DFT results

r²SCAN gives Ba2LaRuO6 (P-1, triclinic) (remark: another spin order may be lower) a total spin moment per formula unit of 3.0 μB.

HSE06 predicts that SrLaNb2O3N3 (Pmc2_1, orthorhombic) has a total spin moment per formula unit of 0.00 μB.